Simulation summary

At the r2SCAN level, Sc4CoAl in F-43m shows a 3d orbital population per Sc atom (occupied states) of 1.9, a normalized first moment of the occupied Sc 3d projected density of states about EF of -1.27 eV, a 3d orbital population per Co atom (occupied states) of 8.0, a normalized first moment of the occupied Co 3d projected density of states about EF of -1.63 eV, a 3p orbital population per Al atom (occupied states) of 2.7 and a normalized first moment of the occupied Al 3p projected density of states about EF of -2.33 eV.

According to r2SCAN, ZnS in P3m1 has a 3d orbital population per Zn atom (occupied states) of 10, a Zn 3d-band center vs. VBM (occupied states) of -6.13 eV, a 3p orbital population per S atom (occupied states) of 5.2 and a S 3p-band center vs. VBM (occupied states) of -2.62 eV.

According to r2SCAN+rVV10, KThCl5 in C2/c has a 3p orbital population per K atom (occupied states) of 6.0, a K 3p-band center vs. VBM (occupied states) of -11.17 eV, a 6d orbital population per Th atom (occupied states) of 2.0, a 5f orbital population per Th atom (occupied states) of 0.6, a Th 5f-band center vs. VBM (occupied states) of -0.80 eV and a 3p orbital population per Cl atom (occupied states) of 5.4.

According to r2SCAN, YCu4P3 in P4/nmm has a 4d orbital population per Y atom (occupied states) of 2.3, a normalized first moment of the occupied Y 4d projected density of states about EF of -3.96 eV, a 3d orbital population per Cu atom (occupied states) of 9.7, a normalized first moment of the occupied Cu 3d projected density of states about EF of -3.80 eV, a 3p orbital population per P atom (occupied states) of 4.1 and a normalized first moment of the occupied P 3p projected density of states about EF of -5.00 eV.

According to r2SCAN, Mg2AgZn2 in C2/c has a 4d orbital population per Ag atom (occupied states) of 9.9, a normalized first moment of the occupied Ag 4d projected density of states about EF of -5.48 eV, a 3d orbital population per Zn atom (occupied states) of 10 and a normalized first moment of the occupied Zn 3d projected density of states about EF of -7.71 eV.

At the r2SCAN level, Sr3Ag8 in Immm shows a 4d orbital population per Ag atom (occupied states) of 9.9 and a normalized first moment of the occupied Ag 4d projected density of states about EF of -4.84 eV.

At the r2SCAN+rVV10 level, KCuPu2Te4 in Cmcm shows a 3p orbital population per K atom (occupied states) of 6.0, a K 3p-band center vs. VBM (occupied states) of -14.26 eV, a 3d orbital population per Cu atom (occupied states) of 9.8, a Cu 3d-band center vs. VBM (occupied states) of -2.27 eV, a 6d orbital population per Pu atom (occupied states) of 2.2 and a 5f orbital population per Pu atom (occupied states) of 5.4.

At the r2SCAN level, Cu2InAlSe4 in I-4 shows a 4p orbital population per Se atom (occupied states) of 4.7 and a Se 4p-band center vs. VBM (occupied states) of -3.72 eV.

According to r2SCAN+U, NiSc2NpO8 in C2/m has a 5f orbital population per Np atom (occupied states) of 3.5, a Np 5f-band center vs. VBM (occupied states) of -2.66 eV, a 2p orbital population per O atom (occupied states) of 4.7 and an O 2p-band center vs. VBM (occupied states) of -2.57 eV.

According to r2SCAN, Sc3RuRh2Si3 in Amm2 has a 3d orbital population per Sc atom (occupied states) of 1.9, a normalized first moment of the occupied Sc 3d projected density of states about EF of -2.24 eV, a 4d orbital population per Ru atom (occupied states) of 7.5, a normalized first moment of the occupied Ru 4d projected density of states about EF of -2.48 eV, a 4d orbital population per Rh atom (occupied states) of 8.3 and a normalized first moment of the occupied Rh 4d projected density of states about EF of -2.98 eV.

At the r2SCAN level, Ta6PtIn in Pm-3 shows a 5p orbital population per In atom (occupied states) of 2.5 and a normalized first moment of the occupied In 5p projected density of states about EF of -3.51 eV.

At the r2SCAN level, Y2Ni2Pt in Immm shows a 4d orbital population per Y atom (occupied states) of 2.1, a normalized first moment of the occupied Y 4d projected density of states about EF of -2.59 eV, a 3d orbital population per Ni atom (occupied states) of 8.9, a normalized first moment of the occupied Ni 3d projected density of states about EF of -1.88 eV, a 5d orbital population per Pt atom (occupied states) of 9.0 and a normalized first moment of the occupied Pt 5d projected density of states about EF of -3.65 eV.

At the r2SCAN level, CsRhH4 in C2/c shows a 5p orbital population per Cs atom (occupied states) of 6.0, a Cs 5p-band center vs. VBM (occupied states) of -8.90 eV, a 4d orbital population per Rh atom (occupied states) of 8.3, a Rh 4d-band center vs. VBM (occupied states) of -2.16 eV, a 1s orbital population per H atom (occupied states) of 1.2 and a H 1s-band center vs. VBM (occupied states) of -3.70 eV.

At the r2SCAN+rVV10 level, Rb2BaSrCl6 in P21/c shows a 4p orbital population per Rb atom (occupied states) of 6.0, a Rb 4p-band center vs. VBM (occupied states) of -8.13 eV, a 5p orbital population per Ba atom (occupied states) of 6.0, a Ba 5p-band center vs. VBM (occupied states) of -9.98 eV, a 3p orbital population per Cl atom (occupied states) of 5.8 and a Cl 3p-band center vs. VBM (occupied states) of -0.56 eV.

At the r2SCAN+rVV10 level, TlIrO3 in R-3 shows a 6s orbital population per Tl atom (occupied states) of 1.7, a normalized first moment of the occupied Tl 6s projected density of states about EF of -4.04 eV, a 6p orbital population per Tl atom (occupied states) of 0.7, a normalized first moment of the occupied Tl 6p projected density of states about EF of -4.28 eV, a 5d orbital population per Ir atom (occupied states) of 6.5 and a normalized first moment of the occupied Ir 5d projected density of states about EF of -4.09 eV.

According to r2SCAN, InSn3 in P-6m2 has a 5s orbital population per In atom (occupied states) of 1.4, a normalized first moment of the occupied In 5s projected density of states about EF of -4.43 eV, a 5p orbital population per In atom (occupied states) of 1.7, a normalized first moment of the occupied In 5p projected density of states about EF of -3.86 eV, a 5s orbital population per Sn atom (occupied states) of 1.7 and a normalized first moment of the occupied Sn 5s projected density of states about EF of -6.45 eV.